Computed values

CrPtCuO6 [P-31c]
functional: hybrid DFT (HSE06)
computed spin-resolved band gap (one channel): 4.05 eV

MgMnPtO6 [P-31c]
functional: hybrid DFT (HSE06)
computed spin-resolved band gap (one channel): 2.96 eV

YbPa3O8 [Pm-3m]
functional: hybrid DFT (HSE06)
computed spin-resolved band gap (one channel): 5.03 eV

Mn2LaBaO6 [P4/mmm]
functional: hybrid DFT (HSE06)
computed spin-resolved band gap (one channel): 3.97 eV

Mn7CaO12 [Im-3]
functional: hybrid DFT (HSE06)
computed spin-resolved band gap (one channel): 4.72 eV